Formula; Space group; Case; Method; Remark; Result
intermetallic Mn2Co3In; #164; -; DFT-PBEsol; -; largest single-site spin moment (m_max) 2.867 Bohr magnetons
CsK2MnS4; I-42m; -; RS-DDH; -; largest single-site spin moment (m_max) 2.457 Bohr magnetons
PbVS3; Cmc21; spins ferromagnetic; PBEsol+SOC; -; "largest single-site spin moment (m_max) 0.874 Bohr magnetons; largest absolute orbital contribution to an atom's magnetic moment 0.007 Bohr magnetons"
LiLa2FeO6 (lithium lanthanum iron oxide); #148; -2% biaxial strain in the (11-20) plane; r2SCAN+rVV10; not the ground state; "largest single-site spin moment (m_max) 2.422 Bohr magnetons; strain energy per atom 7.779 meV/atom; mean in-plane stress σ∥ (positive = tensile) -5.960 GPa"